{"formula": "V₆O₅F₁₉", "sg": "Cm", "xc": "HSE06", "magnitude of the largest V magnetic moment within atomic spheres [μB]": 0.74}
{"formula": "AuInSn₂", "sg": "Cmcm", "xc": "r2SCAN", "hyperbolic bandwidth [eV]": 0.00, "avg. Im ε_inter for λ from 800 to 2500 nm": 73}